- SrPbMnBr6 in P-31c: r²SCAN+U+rVV10 E_f -1.52 eV/atom
- cubic perovskite rubidium calcium hydride: r2SCAN average phonon frequency of the Rb atoms 66 cm^-1, average phonon frequency of the Ca atoms 175 cm^-1, average phonon frequency of the H atoms 716 cm^-1
- La8IrAs3Te4 in R-3m: r²SCAN+rVV10 iridium site moment -0.05 μ_B
- SbSe in Imm2: HSE06+SOC intrinsic Seebeck coefficient at room temperature 77 μV/K, intrinsic Seebeck coefficient at 600 K 22 μV/K, intrinsic Seebeck coefficient at 900 K -6 μV/K
- Cd2TeSe in P-4m2, antisite Se on the Cd sublattice: r²SCAN+rVV10 with HSE06 band edges (remark: further charges may be stable) unpaired electron number in the q = +1 state 1, unpaired electron number in the q = 0 state 0.00
- MgAu (111) contact on AgCu2PS4 (010): r²SCAN+rVV10 with HSE06 band edges (remark: this method failed a lab check: a barrier's change between two metals on one substrate) ΦBn 1.32 eV, ΦBp 1.18 eV
- Ag2PdF8 in C2/m: r2SCAN principal component of the electric field gradient at the silver site 18.6 ×10²¹ V/m², (Vxx − Vyy)/Vzz at the Ag site 0.10
- Nd2Cu2Cd in P4/mbm: r2SCAN Re(ε) at 633 nm -3.5, imaginary permittivity ε″ at 633 nm 12
- AlSiS in R-3m: HSE06 calculated Eg 1.49 eV
- Hf4AgIn in Cmmm: r2SCAN principal component of the electric field gradient at the silver site -9.60 ×10²¹ V/m², (Vxx − Vyy)/Vzz at the Ag site 0.01, principal component of the electric field gradient at the indium site -13.2 ×10²¹ V/m², (Vxx − Vyy)/Vzz at the In site 0.02, magnitude of the In quadrupole coupling constant 247 MHz, highest pure quadrupole resonance frequency of indium 41.2 MHz
- P-6m2 TaN(10-11) on I-42d CdSiAs2(110): r²SCAN+rVV10 (remark: this method failed a lab check: work of separation) separation work 2.79 J/m²
- Sr2PdPt3In4 in P-4m2: r2SCAN perceptual lightness L* 84, a* (CIELAB colour) -4, CIELAB b* 12, C* value in CIELAB color space 13